Calculations on Co_Sn in BaSn2O3 (space group C2/c) (under the most favorable growth conditions for the defect) with r²SCAN with HSE06 band edges (remark: further charges may be stable) yield a formation energy (charge +2, Fermi level at VBM) of 1.91 eV, a formation energy (charge 0, Fermi level at VBM) of 1.25 eV and a formation energy (charge -1, Fermi level at VBM) of 2.69 eV.
Calculations on ZrPtZnIn (space group F-43m) with r²SCAN+SOC (remark: doubtful: it includes the strain energy of another functional's geometry) yield a ΔH_f of -0.6 eV/atom.
Calculations on Vac_Sn in Ag2BeSnS4 (space group I-4) (under the most favorable growth conditions for the defect) with r²SCAN with HSE06 band edges (remark: further charges may be stable) yield a formation energy (E_F = E_g/2) of 2.68 eV.
Calculations on Li2UO3 (space group Cmmm) with r²SCAN+U yield a CBM effective mass of 5.10 m_e.
With r²SCAN, we obtain for Mg2VRh5B2 (space group P4/mbm) a mean atomic volume of 13 Å^3/atom.
With r²SCAN, we obtain for Cr2FeGaN (space group P4/mmm) a d ln μ/d ln V of the magnetic moment μ of 1.18 and a K of 127 GPa.
With r²SCAN, we obtain for the (01-15) surface plane of Lu4Mg3O9 (space group R32) a surface energy of 1.2 J/m^2.
Calculations on GeSc2STe3 (space group R3m) with rVV10 yield a mean density of states in a window of roughly ±0.2 eV centred on E_F of 0.272 states/eV per atom.
With r²SCAN+rVV10, we obtain for Tl6MnNbS8 (space group P-43m) a site-projected magnetic moment of Mn of 1.91 μ_B.
Calculations on Ge2SeTe (space group Pmc21) with rev-vdW-DF2 yield a ΔH_f of -0.1 eV/atom.
With HISS, we obtain for TiGeO4 (space group I-4m2) (-2.4% biaxial strain parallel to (110)) a frequency of the lowest Γ-point optical mode (negative values denote imaginary frequencies) of 197.2 cm⁻¹.
Calculations on BaCuAsS3 (space group Pbam) with r²SCAN yield a calculated direct gap E_g^dir of 1.48 eV.